When Sr2RhPdGa4 in #38 is calculated with r2SCAN meta-GGA, the formation energy is -0.66 eV/atom.
When bertrandite Be4Si2O7(OH)2 is calculated with HSEsol, the formation energy is -2.65 eV/atom.
We ran r2SCAN meta-GGA on Na4NpTa3N8 in #166 and found that its formation energy is -1.10 eV/atom.
When InAlS3 in R3c is calculated with MACE-MPA-0 (machine-learned potential), the formation energy is -0.74 eV/atom.
When Na3BiCd2O6 in #12 is calculated with r2SCAN meta-GGA, the formation energy is -1.47 eV/atom.
When MgNiIn in #70 is calculated with r2SCAN meta-GGA, the formation energy is -0.22 eV/atom.
We ran r²SCAN+rVV10 on Mg2SbCl in #122 and found that its formation energy is -0.92 eV/atom.
When TiNbRu3Al3 in #25 is calculated with RPA@r²SCAN, the formation energy is -0.39 eV/atom.
We ran r2SCAN meta-GGA on Mn6O in #162 (remark: doubtful: a missing or small moment may come from starting with too little spin, or none) and found that its formation energy is 0.20 eV/atom.
We ran MACE-MPA-0 (machine-learned potential) on RbKNaSb in #164 and found that its formation energy is -0.42 eV/atom.
We ran r2SCAN meta-GGA on wurtzite GeC in #186 and found that its formation energy is 0.32 eV/atom.
When TaFe2Ru in #216 is calculated with r2SCAN meta-GGA, the formation energy is -0.15 eV/atom.
We ran r²SCAN+rVV10 on CaGaN in #129 and found that its formation energy is -0.91 eV/atom.
When La4FeSb2Se10 in #57 is calculated with r²SCAN, corrected for spin-orbit coupling, the formation energy is -1.49 eV/atom.
When Ba2Pd3Sb4 in #139 is calculated with r2SCAN meta-GGA, the formation energy is -0.85 eV/atom.
We ran r²SCAN+rVV10 on YVO3 in Pnma and found that its formation energy is -3.37 eV/atom.
When Sc3Ni2 in P-3m1 is calculated with r2SCAN meta-GGA, the formation energy is -0.34 eV/atom.
When La3Ce2UN6 in #12 is calculated with r2SCAN meta-GGA, the formation energy is -1.64 eV/atom.
When Mn2ZnC in #160 is calculated with r2SCAN meta-GGA, the formation energy is -0.06 eV/atom.
We ran r2SCAN meta-GGA on LiInAs in #164 and found that its formation energy is -0.57 eV/atom.
We ran GGA-PBEsol on AgCu6In in #187 and found that its formation energy is 0.04 eV/atom.
We ran r2SCAN meta-GGA on MgPd2Al2 in #164 and found that its formation energy is -0.71 eV/atom.
When Cu3TiS4 in #215 is calculated with r2SCAN meta-GGA, the formation energy is -0.75 eV/atom.
When Ca2SOCl2 in #5 is calculated with rev-vdW-DF2, the formation energy is -2.25 eV/atom.